Simulation summary

RuAgSr2O6 [R3]
functional: r²SCAN
unit cell volume (hexagonal axes): 396.6 Å³
number of atoms in the cell: 30

AlInPAs [Pmm2]
functional: PET-OMAD-S+D3(BJ) (machine-learned potential)
unit cell volume (4 atoms): 93.42 Å³
volume per atom: 23.36 Å³

Cd5HgSe2Te4 [P3m1]
functional: TM
unit cell volume (12 atoms): 389.1 Å³
volume per atom: 32.43 Å³

Ti3SnO7 [P-1]
functional: r²SCAN
unit cell volume: 265.5 Å³
number of atoms in the cell: 22

PdRb2Se2 [Immm]
functional: r²SCAN+rVV10
unit cell volume: 288.3 Å³
number of atoms in the cell: 10
volume per atom: 28.83 Å³

AlScGa2P4 [I212121]
functional: GFN1-xTB (tight binding)
unit cell volume (32 atoms): 687.8 Å³

ZnAcAsO [P4/nmm]
functional: r²SCAN
unit cell volume (Z = 2): 163.2 Å³

Ba3Ag3AlCd2Ge6 [F222]
functional: r²SCAN
unit cell volume (Z = 4): 1410 Å³

Bi2YO4Cl [P4/mmm]
functional: GGA-PBE
unit cell volume: 137.7 Å³
number of atoms in the cell: 8

Cu8Ru [I4/mmm]
functional: HSE
unit cell volume (18 atoms): 219.2 Å³

BeLu2Se4 [Fd-3m]
functional: r²SCAN+rVV10
unit cell volume: 1314 Å³
number of atoms in the cell: 56

antiperovskite Ca3PbO [Pm-3m]
functional: r²SCAN
unit cell volume (5 atoms): 113.1 Å³

Zn5CdS3Se3 [P3m1]
functional: Stillinger-Weber (force field)
unit cell volume: 266.2 Å³
number of atoms in the cell: 12

Sn2LiAs2 [P-3m1]
functional: rev-vdW-DF2
unit cell volume: 249.5 Å³
number of formula units Z: 2

ZnPt8Y3 [R3m]
functional: r²SCAN
unit cell volume (hexagonal axes): 657.7 Å³
number of atoms in the cell: 36

TaRh2Al [I4/mmm]
functional: MACE-MPA-0 (machine-learned potential)
unit cell volume: 118.5 Å³
number of atoms in the cell: 8
volume per atom: 14.81 Å³

ScK2CsP2O8 [P-3m1]
functional: r²SCAN+D3(BJ)-ATM
unit cell volume (Z = 1): 204.1 Å³
volume per atom: 14.58 Å³

SO2 [I41/amd]
functional: DFT-LDA
unit cell volume: 129.7 Å³
number of formula units Z: 4

GaB2N2As [P3m1]
functional: PET-OMat-S (machine-learned potential)
unit cell volume (6 atoms): 63.62 Å³

ZrSiO4 [P2/c]
functional: MACE-MPA-0 (machine-learned potential)
unit cell volume (12 atoms): 139.7 Å³

CaCl2 [P42/mnm]
functional: GGA-PBEsol
unit cell volume (Z = 2): 166.8 Å³

PuPa3K3Te8 [R-3m]
functional: r²SCAN+rVV10
unit cell volume (hexagonal axes): 1703 Å³
number of atoms in the cell: 45

Zn6S5Te [Cm]
functional: Stillinger-Weber (force field)
unit cell volume: 514.2 Å³
number of atoms in the cell: 24
volume per atom: 21.42 Å³

HfTaN2 [P-6m2]
functional: GGA-PBE
unit cell volume: 45.02 Å³
number of atoms in the cell: 4